Calculated properties

compound	space group	system	theory	result
(101)-oriented SrAg2Si2 surface	No. 139	outermost layer Sr, subsurface Ag	r²SCAN	workfunction 1.83 eV
K2BaCr2O8	No. 166	-	r²SCAN	average K Bader charge 0.88 e; average Ba Bader charge 1.68 e; average Cr Bader charge 2.17 e; average O Bader charge -0.97 e